Calculated properties

alpha-AgGaO2 (space group R-3m) by r²SCAN -> hole Fröhlich polaron binding energy 94 meV, large-polaron binding energy for electrons 48 meV
BaCuScTe$_3$ (space group Cmcm) by r²SCAN -> hole Fröhlich polaron binding energy 17 meV, large-polaron binding energy for electrons 22 meV
Li$_6$WN$_4$ (space group P4$_2$/nmc) by r²SCAN -> hole Fröhlich polaron binding energy 171 meV, large-polaron binding energy for electrons 165 meV
Hf$_3$GeO$_8$ (space group I$\bar{4}$2m) by r²SCAN -> hole Fröhlich polaron binding energy 258 meV, large-polaron binding energy for electrons 207 meV
K$_3$SbS$_4$ (space group Cmc2$_1$) by r²SCAN -> hole Fröhlich polaron binding energy 95 meV, large-polaron binding energy for electrons 72 meV
Mg(BF$_4$)$_2$ (space group C2/m) by r²SCAN -> hole Fröhlich polaron binding energy 913 meV, large-polaron binding energy for electrons 233 meV
ordered Ge$_{0.75}$Si$_{0.25}$O$_2$ (space group P3$_2$21) by r²SCAN -> hole Fröhlich polaron binding energy 865 meV, large-polaron binding energy for electrons 129 meV
AgCuCdSiTe4 (space group I-4) by r²SCAN -> hole Fröhlich polaron binding energy 6 meV, large-polaron binding energy for electrons 3 meV